Computed values

We ran HSE06 on a (110)-oriented surface of BiLuO4 (C2/c, No. 15) (O-terminated, with Bi beneath, from the bulk band edges) and found that its surface ionization potential (IP) is 7.32 eV.
When C4H4O6Pb (P212121) is calculated with r²SCAN shifted to the HSE06 gap with spin–orbit coupling, the n (E ∥ a, λ = 589 nm) is 1.89, the RI at 589 nm (along b) is 1.86 and the refractive index for 589 nm light polarised parallel to the c-axis is 1.80.
When Al3Ag2IrZr2Hf (Amm2, No. 38) is calculated with r2SCAN, the average Bader volume per Hf atom is 15.3 Å³, the average Bader volume per Zr atom is 15.2 Å³, the average Bader volume per Ir atom is 34.3 Å³, the average Bader volume per Ag atom is 27.5 Å³ and the average Bader volume per Al atom is 9.4 Å³.
When NbSiO4 (I41/amd) (at 600 K) is calculated with r2SCAN, the lattice thermal conductivity along the a axis is 8.4 W/mK, the κL along b is 8.4 W/mK and the lattice part of the thermal conductivity along c is 13 W/mK.
When AlGaCu2Se4 (I-4, No. 82) is calculated with r2SCAN, the electron–LO-phonon coupling constant αe is 0.183, the polaronic binding energy of a conduction electron is 6.3 meV, the polaron effective mass m*p (electron) is 0.13 m0, the hole Fröhlich coupling constant is 0.387, the polaron binding energy for holes is 13 meV and the ⟨ħω_LO⟩ is 34 meV.
When Tl2Nb3Br9 (C2/m) is calculated with r²SCAN+rVV10, the G is 7.1 GPa, the modulus of elasticity is 19.1 GPa, the transverse contraction ratio is 0.35, the ρ is 5.82 g/cc, the B is 21.0 GPa and the universal anisotropy factor AU is 3.3.
We ran LDA on C4H3N3 (Pc, No. 7) (remark: doubtful) and found that its hole conductivity effective mass (directional harmonic mean) is 6.690 m0.
We ran r²SCAN+rVV10 on GaCd2AgSe2S2 (Cm, No. 8) and found that its average electron effective mass is 0.16 m0.
When an In-on-Y antisite (InY) in InMgYS4 (Imma, No. 74) is calculated with r²SCAN with HSE06 band edges, the donor level (+1/0) above Ev is 0.09 eV and the donor level (+1/0) below Ec is 1.63 eV.
We ran r²SCAN+rVV10 with HSE06 band edges on I41/a BaWO4(101) on P21/c Bi2O3(010) and found that its valence band offset Ev(BaWO4) − Ev(Bi2O3) is -1.60 eV and its conduction band offset Ec(BaWO4) − Ec(Bi2O3) is 1.56 eV.
When ScHf4Fe5 (P4/mmm) is calculated with r2SCAN, the electron occupation of the 3d subshell per scandium atom is 2.0, the EF-referenced center of mass of the occupied Sc 3d partial DOS is -1.48 eV, the electron occupation of the 5d subshell per hafnium atom is 3.2, the EF-referenced center of mass of the occupied Hf 5d partial DOS is -2.33 eV, the electron occupation of the 3d subshell per iron atom is 7.0 and the EF-referenced center of mass of the occupied Fe 3d partial DOS is -1.42 eV.
When NbAgS3 (P-1, No. 2) is calculated with r²SCAN+rVV10, the 24 component of the elastic stiffness tensor in Voigt notation is 4.6 GPa, the 25 component of the elastic stiffness tensor in Voigt notation is 1.4 GPa, the 26 component of the elastic stiffness tensor in Voigt notation is -2.0 GPa, the 34 component of the elastic stiffness tensor in Voigt notation is -1.5 GPa, the 35 component of the elastic stiffness tensor in Voigt notation is -0.3 GPa and the 36 component of the elastic stiffness tensor in Voigt notation is -2.9 GPa.
When VMnPtGa (F-43m) is calculated with r2SCAN, the μ_0M_s is 0.24 T and the electron spin polarisation at εF is 55 %.
When Al2Ni4Ti3 (P-3m1, No. 164) is calculated with r2SCAN, the reflectance at 450 nm is 52 %, the reflectance at 550 nm is 49 %, the reflectance at 633 nm is 46 % and the reflectance at 650 nm is 46 %.
When body-centered cubic Ag3PO4 (+2.25% (001) biaxial strain) is calculated with MACE-MPA-0+D3(BJ) (machine-learned potential), the E(ε) − E(0) is 3.694 meV/atom and the mean in-plane stress (negative in compression) is 1.912 GPa.
We ran HSE06 on the O 1s XPS peak of zircon-type VScO4 (I41/amd, No. 141) and found that its binding energy with respect to the top of the valence band is 526.48 eV.
We ran r2SCAN on the (10-11) surface of hexagonal MnPtGa (P63/mmc) (ending in half a plane of Mn over Ga) and found that its on-site magnetic moment μ of the outermost Mn atoms is 4.13 μB.
We ran r2SCAN on type-II clathrate Si (300 K) and found that its lattice component of thermal conductivity (κl) is 61 W/mK, its isotopically pure lattice thermal conductivity is 63 W/mK, its lattice thermal conductivity κL for 100 nm grains is 11 W/mK, its phonon thermal diffusivity is 43 mm²/s, its volumetric heat capacity at constant volume is 1.43 MJ/(m³ K) and its heat-capacity-weighted anharmonic linewidth-to-frequency ratio in percent is 0.23. In experiments on Si (diamond cubic, Fd-3m), the thermal conductivity is 150 W/(m K) (300 K).
When Pd2CuAu (P4/mmm) is calculated with r2SCAN, the ΔEf is -0.10 eV per atom.
We ran r²SCAN with spin–orbit coupling on free holes in α-Li3BN2 and found that its peak thermoelectric power factor per relaxation time at 300 K is 23 ×10¹⁰ W/(m K² s), its peak thermoelectric power factor per relaxation time at 600 K is 42 ×10¹⁰ W/(m K² s) and its peak thermoelectric power factor per relaxation time at 900 K is 59 ×10¹⁰ W/(m K² s).
We ran r²SCAN+rVV10 on Al2Ba2As3 (C2/m, No. 12) and found that its ΔEf is -0.96 eV per atom.
We ran r2SCAN on RhMnCa (P4/nmm, No. 129) and found that its average Bader volume per Ca atom is 15.0 Å³, its average Bader volume per Mn atom is 14.2 Å³ and its average Bader volume per Rh atom is 32.3 Å³.
We ran HSE06 with spin–orbit coupling on holes in AgHg2AlTe4 (I-42m) and found that its S at carrier concentration 1e+18 cm⁻³ and T = 600 K is 563 uV/K, its S at carrier concentration 1e+19 cm⁻³ and T = 600 K is 367 uV/K, its S at carrier concentration 1e+20 cm⁻³ and T = 600 K is 182 uV/K and its S at carrier concentration 1e+21 cm⁻³ and T = 600 K is 63 uV/K.
We ran r²SCAN+rVV10 on orthorhombic LaAsTe (101) with a cubic SrS (100) overlayer and found that its work of separation W_sep is 0.591 J/m^2, its shortest film–substrate distance is 2.88 Å and its interface dipole (ID) is -0.723 eV.